[PBEsol+DMFT] Zr₂IrRu₃ [No. 166]: electronic heat capacity coefficient γ = 24.720 mJ/(mol K²)
[PBEsol+DMFT] Hf₃Mn₂Ag [No. 123], at 15 GPa: electronic heat capacity coefficient γ = 13.776 mJ/(mol K²)
[PBEsol+DMFT] ZrTaMo₂ [No. 225], on the lattice of ZrTaNb2: electronic heat capacity coefficient γ = 14.108 mJ/(mol K²)
[PBEsol+DMFT] Sc₂Nb₆AsP₃ [No. 38]: electronic heat capacity coefficient γ = 14.69 mJ/(mol K²)
[PBEsol+DMFT] VSn2Se6 [C2/m], sheet, 2 layers: electronic heat capacity coefficient γ = 27.342 mJ/(mol K²)
[PBEsol+DMFT] ScNbSi [P4/nmm], (100) surface, 3.8 Å film: electronic heat capacity coefficient γ = 6.990 mJ/(mol K²)
[PBEsol+DMFT] hcp Co [P63/mmc]: electronic heat capacity coefficient γ = 12.55 mJ/(mol K²) [measured: Sommerfeld coefficient 4.5 mJ/(mol K²)]
[PBEsol+DMFT] IrNi₂InC [No. 123]: electronic heat capacity coefficient γ = 5.625 mJ/(mol K²)
[PBEsol+DMFT] WFe₂Ni [No. 123], at 7.5 GPa: electronic heat capacity coefficient γ = 18.880 mJ/(mol K²)
[PBEsol+DMFT] MgLaPd2Ge2 [P-3m1]: electronic heat capacity coefficient γ = 7.314 mJ/(mol K²)
[PBEsol+DMFT] V₈NiPd [No. 65]: electronic heat capacity coefficient γ = 37.27 mJ/(mol K²)
[PBEsol+DMFT] CaLaCo₄As₄ [No. 123], (1 0 1) surface plane, 3.7 Å film: electronic heat capacity coefficient γ = 91.43 mJ/(mol K²)